Simulation summary

| Compound | Symmetry | Theory | Result |
|---|---|---|---|
| kappa-phase BHf9Re4 | - | r2SCAN | field gradient Vzz (B) -0.79 ×10²¹ V/m²; field gradient's asymmetry (B) 0.00; quadrupole coupling size (B) 0.777 MHz; highest NQR line (B) 0.389 MHz |
| rhombohedral BiEuO6Ra2 | R-3 | r2SCAN | field gradient Vzz (O) 8.31 ×10²¹ V/m²; field gradient's asymmetry (O) 0.03; quadrupole coupling size (O) 5.14 MHz; highest NQR line (O) 1.54 MHz |